DFT results

Calculations on K3AlF6 (Fm-3m) (started as Immm) with MS2 (remark: doubtful: it includes the strain energy of another functional's geometry) yield a structural energy difference relative to the Fm-3m form of -0.03 meV per atom.